Formula; Space group; Theory; Density of states within about 0.2 eV of the Fermi energy [states/eV per atom]
Sn2Ag; I4/mcm; LDA; 0.385